At the DFT-r2SCAN level, Zr2PdPtCu2In2 in P-4m2, #115 shows an energy above the ground-state hull of 28 meV/atom, an E_coh of 4.82 eV atom⁻¹, a DOS at the Fermi level of 0.37 per eV per atom, a band-structure Sommerfeld coefficient γ_band of 7.04 mJ/(mol K²), a theoretical density of 10.16 g/cc and a formation energy with SOC of -0.593 eV atom⁻¹. According to DFT-r2SCAN, Sc4BiSbSe2 in P2/m, #10 has an energy above the ground-state hull of 47 meV/atom, an E_coh of 4.62 eV atom⁻¹, a DOS at the Fermi level of 0.50 per eV per atom, a band-structure Sommerfeld coefficient γ_band of 9.44 mJ/(mol K²), a theoretical density of 5.98 g/cc and a formation energy with SOC of -1.365 eV atom⁻¹.